Task: estimate the DFT (PBEsol) result for Ru₂Cu₃Pt₅Al₄ in Amm2.
Answer: unit cell volume (28 atoms) 390.1 Å³

Q: What does r²SCAN+rVV10 give for CaMgCl₄ in P-3m1?
A: The unit cell volume (6 atoms) is 148.4 Å³.

Q: What does r2SCAN meta-GGA give for Ni₈Zn₂As in Immm?
A: The unit cell volume is 254.8 Å³ and the number of formula units Z is 2.

Task: estimate the DFT (PBEsol) result for tetragonal SrTiO3 in I4/mcm.
Answer: unit cell volume 236.1 Å³ and number of formula units Z 4

Q: What does r2SCAN meta-GGA give for Sc₃YGaN₅ in R3m?
A: The unit cell volume (hexagonal axes) is 348.2 Å³, the number of formula units Z is 3 and the volume per atom is 11.61 Å³.

Task: estimate the r2SCAN meta-GGA result for MgRuO₄F in C2/m.
Answer: unit cell volume (Z = 4) 420.1 Å³ and volume per atom 15.00 Å³

Q: What does r2SCAN meta-GGA give for Ca₂Ge₂Bi in P4/mbm?
A: The unit cell volume is 257.4 Å³ and the number of formula units Z is 2.

Task: estimate the DFT (PBE) result for CaCr₄Au in P2₁/m.
Answer: unit cell volume 196.6 Å³ and number of atoms in the cell 12

Q: What does EAM (force field) give for Mg₂AuCu₃ in R-3m?
A: The unit cell volume (hexagonal axes, 18 atoms) is 290.1 Å³ and the volume per atom is 16.11 Å³.

Task: estimate the r²SCAN+rVV10 result for CdSnSe in Cmme.
Answer: unit cell volume (Z = 4) 307.2 Å³

Task: estimate the MACE-MPA-0 (machine-learned potential) result for Ba₃HfTi₂O₉ in P4mm.
Answer: unit cell volume (15 atoms) 206.5 Å³ and volume per atom 13.77 Å³

Q: What does DFT (PBEsol) give for TiS2 in I-42d?
A: The unit cell volume is 289.0 Å³ and the number of formula units Z is 4.

Task: estimate the LAK result for KLiMg2Bi2 in P4mm.
Answer: unit cell volume 198.4 Å³, number of formula units Z 1 and volume per atom 33.07 Å³

Q: What does PET-OMat-S (machine-learned potential) give for ScZn₂GaAl in Imm2?
A: The unit cell volume is 174.4 Å³ and the number of atoms in the cell is 10.

Task: estimate the r2SCAN meta-GGA result for BaPaNbO₆ in P-6c2.
Answer: unit cell volume 310.1 Å³, number of formula units Z 2 and volume per atom 17.23 Å³

Q: What does revTPSS give for B2 RhGa in Pm-3m?
A: The unit cell volume (2 atoms) is 26.84 Å³ and the volume per atom is 13.42 Å³.

Task: estimate the vdW-DF3-opt1 result for tetragonal WO₃ in P4/nmm.
Answer: unit cell volume (8 atoms) 112.2 Å³

Q: What does DFT (PBEsol) give for Sc₃Ru₂Ge₃ in Cmcm?
A: The unit cell volume (32 atoms) is 553.6 Å³.

Task: estimate the r²SCAN+rVV10 result for CsCdBr₃ in P6₃/mmc.
Answer: unit cell volume 336.2 Å³, number of atoms in the cell 10 and volume per atom 33.62 Å³

Task: estimate the PET-OMat-S (machine-learned potential) result for Zn₂P₂O₇ in P2₁/c.
Answer: unit cell volume 257.0 Å³, number of formula units Z 2 and volume per atom 11.68 Å³

Task: estimate the r²SCAN+rVV10 result for SnH₂F₄ in Cc.
Answer: unit cell volume 364.6 Å³ and number of formula units Z 4

Q: What does optB86b-vdW give for Pd₄Ag₂AlZn in P4/mmm?
A: The unit cell volume (8 atoms) is 120.1 Å³.

Task: estimate the r²SCAN+rVV10 result for Ba₂As in P-3m1.
Answer: unit cell volume (Z = 1) 158.2 Å³

Q: What does DFT (PBEsol) give for Eu₂PdPtGe₆ in Amm2?
A: The unit cell volume is 392.1 Å³ and the number of formula units Z is 2.